crystal; space group; theory; remark; lattice thermal conductivity anisotropy κ_max/κ_min at 300 K (dispersion-corrected r2SCAN); worst-direction phonon thermal conductivity kph at 300 K (Boltzmann transport, r2SCAN) [W/m-K]
GeSiTe3; P-31m; Boltzmann equation in r²SCAN+rVV10; "without scattering by electrons; metallic, and in good metals electrons carry most of the heat; the lattice part leaves out scattering by electrons, so may be too high"; 2.86; 1.03